First-principles data

crystal, symmetry, theory, result
MgCu2 intermetallic, Fd-3m, SCAN, cell volume V (24 atoms) 330.2 Å³
Th2Ni17-type Co17Lu2, -, r2SCAN, cell volume V (38 atoms) 467.4 Å³
Al3P2As, Pmn21, r2SCAN, cell volume V (12 atoms) 254.9 Å³
sodium osmium fluoride NaOsF6, Fm-3m, r2SCAN, cell volume V 573.1 Å³; number of formula units Z 4
HfZrMoPt, P4mm, r2SCAN, cell volume V 72.96 Å³; number of atoms in the cell 4
platinum titanium telluride PtTiTe4, P-3m1, r2SCAN, cell volume V (6 atoms) 167.9 Å³; volume per atom 27.98 Å³
lithium vanadium oxide Li8VO6, R-3, PET-OMat-S (machine-learned potential), cell volume V (hexagonal axes) 377.6 Å³; number of formula units Z 3; volume per atom 8.390 Å³
PbGeNAs, P3m1, PBE, cell volume V (4 atoms) 79.23 Å³
rhodium aluminum silicide Rh6Al5Si2, R-3m, r2SCAN, "cell volume V (hexagonal axes, 39 atoms) 532.4 Å³"
Mg2SSe, Cm, r2SCAN, cell volume V 583.7 Å³; number of formula units Z 6; volume per atom 24.32 Å³
T2-Al2MgC2, -, HSE06+D3, cell volume V (5 atoms) 54.65 Å³
cubic Laves phase YCo2, Fd-3m, r2SCAN, cell volume V 368.7 Å³; number of atoms in the cell 24